Simulation summary

Compound; Symmetry; Theory; Result
NiRh8; I4/mmm; DFT (r2SCAN); "cell volume 241.6 Å³; number of atoms in the cell 18"
SrZnSiO₄; Cc; DFT (PBE); "cell volume 391.7 Å³; number of formula units Z 4"
ScGaO3; Pm-3m; SevenNet-0 (machine-learned potential); "cell volume 68.13 Å³; number of formula units Z 1; volume per atom 13.63 Å³"
CaY2S3O; Cm; vdW-DF2; "cell volume 337.4 Å³; number of formula units Z 2; volume per atom 24.10 Å³"
NaSrInF6; P312; DFT (LDA); "cell volume (9 atoms) 135.2 Å³; volume per atom 15.03 Å³"
lapieite (CuNiSbS₃); -; DFT (r2SCAN); cell volume (24 atoms) 450.0 Å³
Sr₃Pt₄Cd₇; Immm; DFT (r2SCAN); "cell volume 654.1 Å³; number of formula units Z 2; volume per atom 23.36 Å³"
Hf2AuAl; I4/mmm; SCAN+rVV10; "cell volume 143.8 Å³; number of formula units Z 2"
SrYSn₄; I-4m2; OFR2; "cell volume 357.4 Å³; number of formula units Z 2"
NiGe (nickel germanide); F-43m; BEEF-vdW; "cell volume 155.9 Å³; number of formula units Z 4"
GeV(BO3)2; R-3; r2SCAN+U; "cell volume (hexagonal axes) 269.1 Å³; number of formula units Z 3; volume per atom 8.970 Å³"
CaWS₄; I4₁/a; DFT (PBEsol); cell volume (24 atoms) 559.8 Å³
Fe₆AlGaB; P-6; DFT (r2SCAN); "cell volume 103.9 Å³; number of atoms in the cell 9"
Ti₆Sn₂Pt; P-62m; DFT (r2SCAN); cell volume (Z = 1) 163.1 Å³
Zr₂PdGa₃; Cm; DFT (r2SCAN); cell volume (12 atoms) 209.6 Å³
Nb₈V; I4/mmm; DFT (PBEsol); cell volume (18 atoms) 306.6 Å³
Pb₃CdO₄; P-43n; DFT (r2SCAN); "cell volume 284.8 Å³; number of atoms in the cell 16"
Nb4InC2O; P-6m2; SevenNet-l3i5 (machine-learned potential); "cell volume 112.6 Å³; number of formula units Z 1"
BaMgAlSi₂; I-4m2; DFT (r2SCAN); cell volume (Z = 2) 225.6 Å³
ZrTiN2; P4/mmm; PET-OMat-S (machine-learned potential); "cell volume 44.09 Å³; number of atoms in the cell 4"
Na₂ZnNiO₄; P2/c; r2SCAN+U; cell volume (Z = 2) 160.5 Å³
In6CP2; P-1; DFT (r2SCAN); cell volume (Z = 1) 194.7 Å³
ordered ZnS₀.₇₅Se₀.₂₅; P3m1; TPSS; cell volume (8 atoms) 164.3 Å³
Mg₄SeSTe₂; Ama2; DFT (r2SCAN); "cell volume 918.8 Å³; number of formula units Z 4; volume per atom 28.71 Å³"
MoCu₂Al; P6₃/mmc; DFT (PBEsol); "cell volume 108.1 Å³; number of formula units Z 2"
MgInF₅; Immm; MS0; "cell volume 191.6 Å³; number of atoms in the cell 14"
Mg₂C (dimagnesium carbide); P4₂/mnm; DFT (r2SCAN); cell volume (6 atoms) 89.82 Å³
SbVS₄; P-6m2; rVV10; "cell volume 125.2 Å³; number of atoms in the cell 6"
Zr₆CuIn; Pm-3; vdW-DF-cx; "cell volume 165.2 Å³; number of formula units Z 1; volume per atom 20.65 Å³"
CaTiN₂; P4/nmm; hybrid DFT (HSE06); cell volume (Z = 2) 106.9 Å³
CsSr₂Cl₅; Imm2; r2SCAN+rVV10; "cell volume 539.5 Å³; number of atoms in the cell 16"
ordered K₀.₅Li₀.₅BiS₂; Cmcm; r2SCAN+rVV10; "cell volume 782.7 Å³; number of atoms in the cell 32"